NbMo2WS3Se5 in Pm by PBE+D3(BJ) => volume of the unit cell 229.7 Å³, number of atoms in the cell 12
Zn8AlO5(BO3)2(OH)3 in C2 by r²SCANh => unit cell volume (56 atoms) 677.0 Å³
Cu5Al in C2/m by r²SCAN => volume of the conventional unit cell 142.6 Å³, number of atoms in the cell 12, volume per atom 11.88 Å³
PaS2Cl in Cmcm by r²SCAN+rVV10 => unit cell volume (16 atoms) 366.6 Å³
NiAs-type FeSe by PET-OMat-S (machine-learned potential) => unit-cell volume 66.81 Å³, number of atoms in the cell 4
Ga3AlNSb2As in Pm by GGA-PBEsol => conventional cell volume (8 atoms) 172.3 Å³, volume per atom 21.53 Å³
PdCu5Ga2 in Pbam by r²SCAN => unit-cell volume (16 atoms) 201.6 Å³, volume per atom 12.60 Å³
NbRu2Al in P4/mmm by SevenNet-0 (machine-learned potential) => unit cell volume (4 atoms) 58.97 Å³